[r2SCAN] CoNiSi (space group #62): shear modulus μ = 95 GPa, tensile modulus = 247 GPa